Simulation summary

## InSr2N (Cmcm)
r2SCAN+rVV10 results
total spin moment: 0.00 μB/formula unit